| crystal | symmetry | case | method | cleavage energy [J/m2] |
|---|---|---|---|---|
| SnSSe | Cm | sheet, 2 layers | PBE+D3(BJ) | 0.35 |
| GeSSe | P3m1 | ultrathin sheet, 2-layer slab | PBE+D3(BJ) | 0.36 |
| InSbSe3 | C2/m | ultrathin sheet, 2-layer slab | vdW-DF-C09 | 0.44 |
| carbon (C) | Fmmm | ultrathin sheet, 1L | rVV10 | 0.42 |
| 3R-MoS2 | R3m | sheet, 2 layers | PET-MAD-S 1.6+D3(BJ) (machine-learned potential) | 0.50 |
| BiAsSeTe2 | R3m | ultrathin sheet, 3-layer slab | PBE+D3(BJ) | 0.48 |
| Sb2SeTe2 | R3m | ultrathin sheet, 3-layer slab | PET-OMAD-S+D3(BJ) (machine-learned potential) | 0.85 |
| CdI2-type magnesium bromide | - | ultrathin sheet, 3-layer slab | PBE+D3(BJ) | 0.22 |
| 1T-hafnium disulphide | P-3m1 | ultrathin sheet, 3-layer slab | SevenNet-l3i5+D3(BJ) (machine-learned potential) | 0.40 |
| boron nitride (BN) | Fmm2 | ultrathin sheet, 2-layer slab | rev-vdW-DF2 | 0.37 |
| ReAg2Cl6 | R-3 | ultrathin sheet, 2-layer slab | rev-vdW-DF2 | 0.28 |
| W2S3Se | Cm | sheet, 1 layer | PBE+D3(BJ) | 0.56 |
| 2H-tungsten disulphide | P6_3/mmc | ultrathin sheet, 3-layer slab | optB88-vdW | 0.46 |
| titanium(IV) sulfide (TiS2) | P-3m1 | ultrathin sheet, 4-layer slab | PBE+D3(BJ) | 0.57 |
| Mo3S4Se2 | Cm | ultrathin sheet, 2-layer slab | PBE+D3(BJ) | 0.58 |
| In2SeS | R3m | ultrathin sheet, 1L | PBE+D3(BJ) | 0.30 |